{"formula": "AsLaNiRhSn", "sg": "P4/nmm", "xc": "r2SCAN", "Ni quadrupolar coupling constant CQ (absolute value) [MHz]": 6.87, "highest Ni NQR frequency [MHz]": 3.44, "electric field gradient Vzz at Rh [×10²¹ V/m²]": -2.38, "EFG asymmetry parameter η at the Rh site": 0.00, "electric field gradient Vzz at Sn [×10²¹ V/m²]": -2.30, "EFG asymmetry parameter η at the Sn site": 0.00}
{"formula": "Ca2MgPd2Ga5", "sg": "P4/mbm", "xc": "r2SCAN", "Mg quadrupolar coupling constant CQ (absolute value) [MHz]": 2.76, "highest Mg NQR frequency [MHz]": 0.829, "electric field gradient Vzz at Pd [×10²¹ V/m²]": -0.78, "EFG asymmetry parameter η at the Pd site": 0.25, "Pd quadrupolar coupling constant CQ (absolute value) [MHz]": 12.5, "highest Pd NQR frequency [MHz]": 3.70}
{"formula": "As₂BaCu₂MnO₂Sr", "sg": "I4mm", "xc": "r2SCAN", "Sr quadrupolar coupling constant CQ (absolute value) [MHz]": 1.83, "highest Sr NQR frequency [MHz]": 0.305, "electric field gradient Vzz at Mn [×10²¹ V/m²]": 7.39, "EFG asymmetry parameter η at the Mn site": 0.00, "Mn quadrupolar coupling constant CQ (absolute value) [MHz]": 59.0, "highest Mn NQR frequency [MHz]": 17.7}
{"formula": "ClMnS₂Sb", "sg": "Pnma", "xc": "r²SCAN+rVV10", "Sb quadrupolar coupling constant CQ (absolute value) [MHz]": 273, "highest Sb NQR frequency [MHz]": 81.6, "electric field gradient Vzz at Cl [×10²¹ V/m²]": -6.04, "EFG asymmetry parameter η at the Cl site": 0.53, "Cl quadrupolar coupling constant CQ (absolute value) [MHz]": 11.9, "highest Cl NQR frequency [MHz]": 6.24}
{"formula": "HfSb", "sg": "P6₃/mmc", "xc": "r2SCAN", "Sb quadrupolar coupling constant CQ (absolute value) [MHz]": 25.6, "highest Sb NQR frequency [MHz]": 7.67}
{"formula": "Gd2Zr2O7", "sg": "C2/m", "xc": "r2SCAN", "Zr quadrupolar coupling constant CQ (absolute value) [MHz]": 14.6, "highest Zr NQR frequency [MHz]": 3.89}
{"formula": "Cs₂I₆InTl", "sg": "R3̄", "xc": "r²SCAN+rVV10", "I quadrupolar coupling constant CQ (absolute value) [MHz]": 687, "highest I NQR frequency [MHz]": 206}
{"formula": "Bi2CuO4", "sg": "I4/mmm", "xc": "r²SCAN+U", "Cu quadrupolar coupling constant CQ (absolute value) [MHz]": 26.7, "highest Cu NQR frequency [MHz]": 13.4}